| crystal | space group | theory | remark | result |
|---|---|---|---|---|
| amorphous Si-Al-O-N (cation ratio Si:Al = 88:12, N/(N+O) = 0.85) | - | r²SCAN with HSE06's shift | a learned potential made the glass | calculated Tauc gap 4.803 eV; real part of the refractive index at 633 nm 1.977 |
| Ti2VGaC | P4/mmm | r2SCAN | - | CIE L* 76; a* (CIELAB colour) -1; CIE b* -5; C* (CIELAB color) 5 |
| HgK₂Se | Fm3̄m, #225 | r²SCAN+rVV10 | - | K–Hg nearest-neighbor distance 3.40 Å; K–Se nearest-neighbor distance 3.40 Å |
| Al₅Ba₅Pb | P6̄m2, #187 | r²SCAN, from the Fermi surface | - | directionally averaged Drude plasma energy 2.27 eV |
| Hf₅ScZr₂ | Fmm2, #42 | r2SCAN | - | imaginary dielectric function ε2 (interband only) at 0.5 eV 34; imaginary dielectric function ε2 (interband only) at 0.75 eV 45; imaginary dielectric function ε2 (interband only) at 1 eV 44; imaginary dielectric function ε2 (interband only) at 1.25 eV 30; imaginary dielectric function ε2 (interband only) at 1.5 eV 25; imaginary dielectric function ε2 (interband only) at 2 eV 27 |
| AgNi₂Ta | P4/mmm, #123 | r²SCAN+rVV10 | - | electronic DOS in a window of about ±0.2 eV centered on the Fermi energy 0.886 states/eV per atom; average vF 2.777 10⁵ m/s |
| Ca₂O₃Zn | Immm, #71 | r2SCAN | - | effective electron mass in the a direction 0.36 m0; electron effective mass me* along the b direction 0.41 m0; c-axis electron effective mass 0.42 m0 |
| Nb6TeS | Pm-3 | PET-OMAD-S (machine-learned potential) | - | modulus of rigidity (Hill average) 70.66 GPa; VRH-averaged elastic modulus E 185.8 GPa; highest Gamma-point phonon wavenumber of the calculated cell 259.2 1/cm; Poisson's ratio (Voigt–Reuss–Hill average) 0.315; polycrystalline longitudinal sound velocity 5.453 km/s; vt (polycrystal) 2.836 km/s |